Calculated properties

Lu3ScS4 (Pm-3m) | DFT (PBE) | unit cell volume (Z = 1): 153.2 Å³
Ba12RhPd5 (C2/m, monoclinic) | r²SCAN+rVV10 | unit cell volume (36 atoms): 1595 Å³
InAl2BN4 (P3m1, trigonal) | r2SCAN meta-GGA | unit cell volume: 84.42 Å³ | number of atoms in the cell: 8
Cs2TlNi2F7 (I4/mmm, tetragonal) | r²SCAN+U | unit cell volume: 395.3 Å³ | number of atoms in the cell: 24
Ti4Al3Si (P4/mmm, tetragonal) | r2SCAN meta-GGA | unit cell volume (8 atoms): 124.7 Å³
YSc2In3TeS5 (Cm, monoclinic) | DFT (PBEsol) | unit cell volume (24 atoms): 593.1 Å³
ErZn2 (Imma, orthorhombic) | DFT (PBEsol) | unit cell volume: 230.6 Å³ | number of formula units Z: 4
MoSiC2 (P6_3mc, hexagonal) | DFT (PBEsol) | unit cell volume: 91.90 Å³ | number of atoms in the cell: 8
Li4SeS3 (P3m1, trigonal) | PET-OMat-S (machine-learned potential) | unit cell volume: 137.2 Å³ | number of formula units Z: 1 | volume per atom: 17.14 Å³
Mg3SiSe (P3m1) | MACE-MPA-0 (machine-learned potential) | unit cell volume: 113.1 Å³ | number of atoms in the cell: 5
A15 Mo3Pt | PET-MAD-S 1.6 (machine-learned potential) | unit cell volume: 124.0 Å³ | number of atoms in the cell: 8
Mg6YSc3Co4 (Cm, monoclinic) | SevenNet-l3i5 (machine-learned potential) (remark: doubtful: it relaxed to a cell whose proportions differ from the given one's by over 8%) | unit cell volume (Z = 2): 558.8 Å³
Sr3CaF8 (I4/mmm, tetragonal) | DFT (PBEsol) | unit cell volume (24 atoms): 365.7 Å³
CuSn2As3 (I-4m2) | r²SCAN+rVV10 | unit cell volume (12 atoms): 306.0 Å³
Ga3Sc2AlPN5 (P3, trigonal) | MACE-MPA-0+D3(BJ) (machine-learned potential) | unit cell volume (12 atoms): 157.2 Å³
TiNbRuAl5 (P4/mmm, tetragonal) | HSE06 hybrid DFT | unit cell volume (8 atoms): 122.0 Å³
ScY2Al2N5 (C2/m, monoclinic) | DFT (PBE) | unit cell volume (Z = 2): 242.1 Å³ | volume per atom: 12.10 Å³
rock-salt KCl (Fm-3m) | DFT-LDA | unit cell volume (8 atoms): 223.8 Å³
Ti2Co3Al (Cmmm) | PET-OMat-S (machine-learned potential) | unit cell volume (Z = 2): 152.9 Å³ | volume per atom: 12.74 Å³
rock-salt RbH (Fm-3m) | DFT (PBEsol) | unit cell volume: 208.2 Å³ | number of formula units Z: 4 | volume per atom: 26.02 Å³
delafossite copper indium oxide (R-3m, rhombohedral) | PBE0 | unit cell volume (hexagonal axes): 164.4 Å³ | number of atoms in the cell: 12
Mg4La4BiAs3O2 (Amm2) | r2SCAN meta-GGA | unit cell volume (Z = 2): 601.6 Å³
Sc4AsTe3 (P6_3/mmc, hexagonal) | r²SCAN+rVV10 | unit cell volume (Z = 2): 382.9 Å³
NbRu2Mo (P4mm, tetragonal) | r2SCAN meta-GGA | unit cell volume: 62.53 Å³ | number of formula units Z: 1
BaCu2Si (Pmmn, orthorhombic) | SevenNet-l3i5 (machine-learned potential) | unit cell volume: 170.9 Å³ | number of atoms in the cell: 8
L11 PtAg (R-3m, rhombohedral) | MS2 | unit cell volume (hexagonal axes, Z = 3): 93.60 Å³ | volume per atom: 15.60 Å³
K2NaLiTe2 (P-4m2, tetragonal) | DFT (PBEsol) | unit cell volume: 191.3 Å³ | number of formula units Z: 1
ScYAl2N4 (Pm, monoclinic) | MACE-MPA-0 (machine-learned potential) | unit cell volume: 105.0 Å³ | number of formula units Z: 1
CuAgIn2S2Se2 (P1, triclinic) | HSE06 hybrid DFT | unit cell volume (8 atoms): 197.9 Å³ | volume per atom: 24.74 Å³
Hf2RuZn (P4/mmm, tetragonal) | HSE06 hybrid DFT | unit cell volume: 69.83 Å³ | number of atoms in the cell: 4
low quartz (silicon dioxide) | r2SCAN meta-GGA | unit cell volume: 113.6 Å³ | number of atoms in the cell: 9
Mg3Hg2ZnS6 (P3m1, trigonal) | r2SCAN meta-GGA | unit cell volume: 278.8 Å³ | number of atoms in the cell: 12